DFT results

TlSr2CoO5 (space group Cmc21) by r2SCAN+U => energy above hull 37 meV/atom, density 6.82 g/cm³, formation energy with spin-orbit coupling -1.962 eV/atom
K2Mg2Si2O7 (space group P-31m) by r²SCAN => lowest optical phonon at the zone centre (negative if imaginary) 138.3 cm⁻¹, mean lattice thermal conductivity at 300 K 7.583 W/(m K), lattice thermal conductivity across the c axis at 300 K 6.542 W/(m K), lattice thermal conductivity along the c axis at 300 K 9.665 W/(m K), mean lattice thermal conductivity at 300 K with a single isotope of each element 7.687 W/(m K)
CaMnN2 (space group Pnma) by r²SCAN => states at the Fermi level 0.28 per eV per atom
MgCuAs (space group Pnma) by r²SCAN => net magnetic moment 0.00 μB/atom
Li2MgZnN2 (space group R3m), (11-20)-oriented surface, 8.7-Å-thick slab by HSE => surface energy 1.33 J/m2
MgCo2O4 (space group P4122) by r2SCAN+U => net magnetic moment 0.00 μB/atom
tetragonal perovskite CsSrCl3, electron carriers by r2SCAN+SOC => Seebeck coefficient at 900 K (doping 1e+18 per cm³) -530 μV/K, Seebeck coefficient at 900 K (doping 1e+19 per cm³) -334 μV/K, Seebeck coefficient at 900 K (doping 1e+20 per cm³) -157 μV/K
BaMg2(AsO4)2 (space group R-3) by r²SCAN => isochoric specific heat at 298 K 0.508 J/(g K)
Ca2LaCu9 (space group R-3m) by r²SCAN => volume 16.2 Å³/atom
YTa2Ru3 (space group P4/mmm) by r²SCAN => field gradient Vzz (Y) -8.85 ×10²¹ V/m², field gradient's asymmetry (Y) 0.00, field gradient Vzz (Ta) 5.57 ×10²¹ V/m², field gradient's asymmetry (Ta) 0.00, quadrupole coupling size (Ta) 427 MHz, highest NQR line (Ta) 91.5 MHz
Pnma SnSe(100) on P3221 SiO2(10-10) by r2SCAN+rVV10 => shortest distance across 2.05 Å
Pmmn CuTe(001) on I41/amd BaCu2O2(112) by r2SCAN+rVV10 => shortest distance across 2.62 Å, interface dipole 0.0920 eV
La7CuBr12 (space group R-3) by r2SCAN+rVV10 => field gradient Vzz (Cu) 1.89 ×10²¹ V/m², field gradient's asymmetry (Cu) 0.00, quadrupole coupling size (Cu) 10.1 MHz, highest NQR line (Cu) 5.04 MHz
Cu2CdO4 (space group I41/a) by HSE06+SOC => undoped Seebeck coefficient (a, 900 K) -760 μV/K, undoped Seebeck coefficient (c, 900 K) -110 μV/K
Cu3SnTe4 (space group I-42m), (111)-oriented surface by r2SCAN+rVV10 => surface energy 0.58 J/m2
Y2PtAuGa4 (space group Amm2) by r²SCAN => mean Bader charge (Y) 1.69 e, mean Bader charge (Pt) -1.64 e, mean Bader charge (Au) -1.46 e, mean Bader charge (Ga) -0.07 e